Within r²SCAN, TaO(AsO4) (space group Cc) (remark: without LO-TO splitting) is found to have a top zone-centre optical mode of 1023 cm⁻¹.
Pt2SbS4 (space group I41/a) was studied in HSE, where its calculated E_gap with SO coupling equals 0.00 eV.
Within r2SCAN+rVV10, a-Al23Zr9.1Mg7.5O60.3 (remark: a learned potential made the glass) is found to have a dens. of 3.821 g/cm³, a modulus of elasticity in tension of 137 GPa, a mean cation coordination number of 5.07, an average bond length d_avg of 1.940 angstrom and a formation energy per atom (E_form) of -3.29 eV atom⁻¹.
CoCuAs (space group F-43m) was studied in optPBE-vdW, where its single-crystal elastic constant C44 equals 38.68 GPa, its Voigt-Reuss-Hill Poisson ratio ν_VRH equals 0.406, its longitudinal wave speed cL in a polycrystal equals 4.620 km s⁻¹, its polycrystalline transverse sound velocity equals 1.839 km s⁻¹ and its Debye temperature ΘD from the average sound velocity equals 254.6 K.
Within r²SCAN, La2PtZn (space group P21/m) is found to have a La 5d PDOS at EF (states/eV/La atom) of 0.89, a La 4f PDOS at EF (states/eV/La atom) of 0.098, a Pt 5d PDOS at EF (states/eV/Pt atom) of 0.11 and a Zn 3d PDOS at EF (states/eV/Zn atom) of 0.008.
AgBiCu2F8 (space group I422) was studied in r²SCAN, where its average on-site IFC (Ag) equals 66 N/m, its average on-site IFC (Bi) equals 193 N/m, its average on-site IFC (Cu) equals 248 N/m and its average on-site IFC (F) equals 99 N/m.
BaRhSn (space group P4/nmm) was studied in r²SCAN, where its dNN(Rh–Sn) equals 2.67 angstrom and its dNN(Ba–Rh) equals 3.46 angstrom.
Within r²SCAN, AuIn (space group P63/mmc) is found to have a shortest Au–Au bond length of 2.82 angstrom and a dNN(Au–In) of 2.84 angstrom.
Sc4PtAgAu2 (space group R-3m) was studied in r²SCAN, where its ε2^inter(0.5 eV) equals 61, its ε2^inter(0.75 eV) equals 46, its ε2^inter(1 eV) equals 22, its ε2^inter(1.25 eV) equals 12, its ε2^inter(1.5 eV) equals 8.2 and its ε2^inter(2 eV) equals 6.5.
Mg3Zn11 (space group Immm) was studied in r²SCAN, where its shortest Zn–Zn bond length equals 2.50 angstrom and its dNN(Mg–Zn) equals 2.84 angstrom.
Within r2SCAN+rVV10, Sr2HgAs2 (space group Cmc21) is found to have a convex hull distance ΔE_hull of 0.0 meV per atom, an atomisation energy per atom of 3.22 eV atom⁻¹, a crystallographic density Dx of 6.15 g/cm³ and a formation energy with SOC of -1.087 eV atom⁻¹.
NOF (space group P212121) was studied in r2SCAN+rVV10, where its unsigned quadrupole coupling constant (QCC) of O equals 6.71 MHz, its highest O NQR frequency equals 1.83 MHz, its EFG Vzz (F) equals 18.4 ×10²¹ V/m² and its ηQ(F) equals 0.30.
YSc5Al4 (space group P4/mmm) was studied in GGA-PBEsol, where its volume per atom equals 20.5 Å³ per atom.
Cl vacancy in La(CN2)Cl (space group P21/m) (in equilibrium with the phases into which the crystal would decompose) was studied in r2SCAN with HSE06 band edges, where its midgap formation energy equals 0.30 eV.
NiMnF8 (space group I-4) was studied in r2SCAN+rVV10, where its crystallographic density Dx equals 4.02 g/cm³, its energy relative to the most stable decomposition products equals 2 meV per atom and its atomisation energy per atom equals 3.65 eV atom⁻¹.
Electrons in Sr4Sn4O11 (space group P1) was studied in HSE06+SOC, where its maximum PF/τ at 300 K equals 13 ×10¹⁰ W/(m K² s), its maximum PF/τ at 600 K equals 31 ×10¹⁰ W/(m K² s) and its maximum PF/τ at 900 K equals 41 ×10¹⁰ W/(m K² s).